DFT results

Co2TeSeBr2 (space group Pmm2, #25) was studied in r2SCAN+rVV10, where its volume equals 22 Å³/atom.

Within hybrid DFT (HSE06), Ga2Te2S (space group Cc) is found to have a calculated band gap of 2.2 eV.

Within DFT (PBEsol), PdCsI3 (space group C2/m, #12) is found to have a transverse speed of sound in a polycrystal of 0.908 km/s and an elastic Debye temperature of 86.68 K.

Within hybrid DFT (HSE06), Be replacing Si (Be(Si)) in Si0.4286N0.5714 glass (averaged over sites) (remark: this method failed its lab check in oxides; a learned potential made the glass) is found to have a transition level above valence band (0/-1) of 1.31 eV, a transition level below conduction band (0/-1) of 2.90 eV, a transition level above valence band (-1/-2) of 1.13 eV, a transition level below conduction band (-1/-2) of 3.08 eV, a transition level above valence band (0/-2) of 1.22 eV and a transition level below conduction band (0/-2) of 2.99 eV.

Within r2SCAN with HSE06 band edges, N replacing S (N(S)) in Al2CuAgS4 (space group I-42m, #121) (at the chemical potential limit most favorable to the defect) (remark: further charges may be stable) is found to have a formation energy with Fermi level at valence band top (charge 0) of 2.09 eV and a formation energy with Fermi level at valence band top (charge -1) of 2.98 eV.

Within HSE06 + SOC, AuTe2I (space group Pmma, #51) is found to have a undoped conductivity over relaxation time (a, 300 K) of 6.3 ×10¹⁸ per Ω m s, a undoped conductivity over relaxation time (a, 600 K) of 6.0 ×10¹⁸ per Ω m s, a undoped conductivity over relaxation time (a, 900 K) of 6.0 ×10¹⁸ per Ω m s, a undoped conductivity over relaxation time (b, 300 K) of 33 ×10¹⁸ per Ω m s, a undoped conductivity over relaxation time (b, 600 K) of 39 ×10¹⁸ per Ω m s and a undoped conductivity over relaxation time (b, 900 K) of 47 ×10¹⁸ per Ω m s.

Electrons in elpasolite BiKRb2F6 was studied in HSE06 + SOC (remark: The electrons are so heavy that they may hop rather than move in bands, which the calculation assumes), where its Seebeck coefficient at 900 K (doping 1e+18 per cm³) equals -795 μV/K, its Seebeck coefficient at 900 K (doping 1e+19 per cm³) equals -596 μV/K, its Seebeck coefficient at 900 K (doping 1e+20 per cm³) equals -397 μV/K and its Seebeck coefficient at 900 K (doping 1e+21 per cm³) equals -191 μV/K.

Within DFT (r2SCAN), NdTeF (space group P4/nmm, #129) (300 K) is found to have a frequency below which heat is carried in 100 nm grains (50%) of 69 cm-1 and a frequency below which heat is carried in 100 nm grains (90%) of 133 cm-1.